DFT results

1. Pr4Mn8GeSi3C4 (space group P4mm): r²SCAN (remark: 4f moments left out) net moment 0.00 μB/formula unit